First-principles data

We ran PBEsol on Cd$_6$S$_2$Se$_3$Te [Cm] and found that its cell volume V (24 atoms) is 672.1 Å³.
We ran LDA on MoNi$_2$ [Fd$\bar{3}$m] and found that its unit cell volume (24 atoms) is 276.6 Å³.
We ran r2SCAN on Sr2PtGa [R3m] and found that its unit cell volume (hexagonal axes) is 408.1 Å³ and its number of atoms in the cell is 12.
When PbSiC [P$\bar{3}$m1] is calculated with HSE06, the volume of the conventional unit cell (Z = 2) is 128.7 Å³.
When Ti$_5$C$_4$O [Immm] is calculated with r2SCAN+rVV10, the unit cell volume (Z = 2) is 200.2 Å³.
We ran vdW-DF2 on RhCu3Al3 [R3m] and found that its volume of the conventional unit cell (hexagonal axes, Z = 3) is 313.7 Å³.
When MgHfAs2 [C2/m] is calculated with PBEsol, the unit-cell volume is 160.5 Å³ and the number of atoms in the cell is 8.
When LiCa$_2$CuN$_2$ [P4$_2$/mnm] is calculated with r2SCAN, the unit cell volume (Z = 2) is 182.5 Å³ and the volume per atom is 15.21 Å³.
We ran r2SCAN on NbNi$_4$Ag [F$\bar{4}$3m] and found that its conventional cell volume (Z = 4) is 298.2 Å³.
We ran r2SCAN on Zr3Sb2O10 [P-1] and found that its conventional cell volume (Z = 2) is 375.0 Å³.
We ran PBEsol on Rb$_2$TaNbO$_6$ [P4/mmm] and found that its unit cell volume is 130.6 Å³ and its number of formula units Z is 1.
We ran PBEsol on Sr$_2$InGa$_3$S$_8$ [P222] and found that its unit cell volume is 328.7 Å³ and its number of formula units Z is 1.
We ran PET-OMat-S (machine-learned potential) on Ba$_3$Hg$_3$As$_2$P [P$\bar{6}$] and found that its volume of the conventional unit cell (9 atoms) is 266.9 Å³.
When CoMn$_2$WO$_6$ [R3] is calculated with r2SCAN+U, the unit cell volume (hexagonal axes) is 338.4 Å³ and the number of formula units Z is 3.
We ran PET-OMat-S (machine-learned potential) on SrTaH7 [P21/m] and found that its unit-cell volume is 178.0 Å³, its number of atoms in the cell is 18 and its volume per atom is 9.889 Å³.
We ran r2SCAN on Ca$_8$Pt$_2$Au$_3$ [Cmmm] and found that its unit cell volume (Z = 2) is 707.7 Å³.